Computed values

Bi$_2$Ge$_7$Te$_{10}$ (space group R3m) by r2SCAN+rVV10 → cell volume (hexagonal axes, 57 atoms) 1652 Å³, volume per atom 28.98 Å³
cubic SnRuBa2O6 (space group Fm-3m, cubic) by SevenNet-0 (machine-learned potential) → cell volume 569.1 Å³, number of formula units Z 4
barium zirconium niobium selenide (BaZrNbSe$_5$) (space group P$\bar{1}$) by r2SCAN → cell volume (Z = 8) 1852 Å³
copper oxide (CuO) (space group P3m1) by r2SCAN (remark: doubtful: a missing or small moment may come from starting with too little spin, or none) → cell volume (12 atoms) 133.2 Å³, volume per atom 11.10 Å³
Y-Ga-Sn compound Y$_2$GaSn (space group P2$_1$/m) by r2SCAN → cell volume (8 atoms) 205.5 Å³
Ti$_2$GeMo(PO$_4$)$_6$ (space group R3) by r2SCAN+U+rVV10 → cell volume (hexagonal axes) 1303 Å³, number of atoms in the cell 102
trigonal Ga2Au2MgLa (space group P-3m1, trigonal) by r2SCAN → cell volume (6 atoms) 124.6 Å³
vanadium niobium carbide (VNb$_2$C$_2$) (space group R$\bar{3}$m) by PBEsol → cell volume (hexagonal axes, 15 atoms) 176.4 Å³